DFT results

With DFT-r2SCAN, we obtain for Hg7Ba2Te8 (P422) a cell volume V of 584.6 Å³ and a number of formula units Z of 1.